* Li4Sr3Ge2N6 [C2/m]: DFT-r2SCAN rms displacement at 298 K (Li, a) 0.111 Å, rms displacement at 298 K (Li, b) 0.118 Å, rms displacement at 298 K (Li, c) 0.109 Å, rms displacement at 298 K (Sr, a) 0.096 Å, rms displacement at 298 K (Sr, b) 0.104 Å, rms displacement at 298 K (Sr, c) 0.096 Å
* Y2PdGa2 [C2/m]: DFT-r2SCAN field gradient Vzz (Pd) 6.39 ×10²¹ V/m², field gradient's asymmetry (Pd) 0.43, quadrupole coupling size (Pd) 102 MHz, highest NQR line (Pd) 29.6 MHz
* Cs6CdF8 [R-3]: DFT-r2SCAN mean Bader charge (Cs) 0.89 e, mean Bader charge (Cd) 1.45 e, mean Bader charge (F) -0.85 e
* As2TeSe2 [R3m], holes: HSE06 + SOC Seebeck coefficient at 900 K (doping 1e+18 per cm³) 100 μV/K, Seebeck coefficient at 900 K (doping 1e+19 per cm³) 480 μV/K, Seebeck coefficient at 900 K (doping 1e+20 per cm³) 317 μV/K, Seebeck coefficient at 900 K (doping 1e+21 per cm³) 139 μV/K
* ZrNbHgC [P-3m1]: DFT-r2SCAN density 9.73 g/cm³, energy above competing phases 42 meV/atom, cohesive energy 5.60 eV/atom, states at Fermi level 0.36 per eV per atom
* Bi2HfS5 [Cmcm]: r2SCAN+rVV10 quadrupole coupling size (Hf) 1419 MHz, highest NQR line (Hf) 290 MHz
* Y3IrGa3Ge2 [P-62m]: DFT-r2SCAN field gradient Vzz (Ge) -11.6 ×10²¹ V/m², field gradient's asymmetry (Ge) 0.00, quadrupole coupling size (Ge) 55.1 MHz, highest NQR line (Ge) 9.19 MHz
* tantalum(100)/platinum disulfide monolayer: r2SCAN+rVV10 (remark: the sheet didn't stay whole) unrelaxed work of separation 6.219 J/m², spacing 1.643 Å, work function of the contact 3.978 eV, change of vacuum level on adding the sheet 1.536 eV
* CrBr2·2H2O [C2/m]: r2SCAN+U+rVV10 volume 14 Å³ per atom
* Sc2B2O4SeS [Cm], at the lattice parameters of Y2B2O4SeS: HSE06+BSE binding energy of the lowest direct exciton 0.737 eV, energy of the lowest bright exciton 2.423 eV
* Ba9SrCa2 [P4/mmm]: DFT-r2SCAN formation energy 0.0 eV per atom
* Co2Pt(100) surface [Pnma], t_film = 10.3 Å: mBEEF density of states within about 0.2 eV of the Fermi level 0.727 states/eV per atom, spin polarisation near the Fermi level -62.91 %, largest spin moment on one atom 2.097 μB
* LaY2Pd2 [P4/mbm]: DFT-r2SCAN interband ε2 (3 eV) 8.7, interband ε2 (5 eV) 7.3
* scandium arsenide/aluminum phosphide (001) stack: r2SCAN with HSE06 band edges (remark: this method failed a lab check: a barrier's change between two contacts on one III–V crystal; this method failed a lab check: a barrier's change between two nitrides or other such compounds on Si or Ge) electron barrier 1.05 eV, hole barrier 1.21 eV
* BaAl2B2O7 [R32]: DFT-PBEsol volume 15 Å³ per atom
* Mo12PtSi3 [Pmmm]: DFT-r2SCAN states at the Fermi level 0.45 per eV per atom